First-principles data

Cr2BPS6 (space group P21/m, no. 11) by DFT (PBE) → unit cell volume 412.6 Å³, number of atoms in the cell 20
LaSiGeTaO8 (space group I-4m2, no. 119) by MACE-MPA-0 (machine-learned potential) → unit-cell volume 303.4 Å³, number of formula units Z 2
Ni3Mo2N4 (space group R-3m) by r2SCAN meta-GGA → unit cell volume (hexagonal axes) 260.6 Å³, number of formula units Z 3
WMoGe2Si2 (space group Amm2) by DFT (PBEsol) → volume of the unit cell (12 atoms) 169.0 Å³
Tm10S19 (space group P42/n, no. 86) by r2SCAN meta-GGA → unit cell volume 1130 Å³, number of formula units Z 2, volume per atom 19.49 Å³
Hf6AlN (space group R-3, no. 148) by DFT (PBEsol) → conventional cell volume (hexagonal axes, 24 atoms) 445.7 Å³
AuBe5-type ZrNi5 (space group F-43m) by r2SCAN+rVV10 → cell volume V (24 atoms) 290.9 Å³, volume per atom 12.12 Å³
NbIr2 (space group C2/m, no. 12) by HSE06 hybrid DFT → cell volume (12 atoms) 181.6 Å³
Sc2FeAl3 (space group R-3m, no. 166) by PET-OMat-S (machine-learned potential) → unit cell volume (hexagonal axes) 304.3 Å³, number of formula units Z 3
Ru2PtNi (space group P-6m2, no. 187) by r2SCAN+rVV10 → volume of the unit cell 53.16 Å³, number of atoms in the cell 4
BaGd2O4 (space group Pnma, no. 62) by HSE06 hybrid DFT → volume of the unit cell (Z = 4) 451.9 Å³, volume per atom 16.14 Å³
La2O (space group P4/mmm, no. 123) by r2SCAN meta-GGA → unit cell volume (Z = 1) 69.23 Å³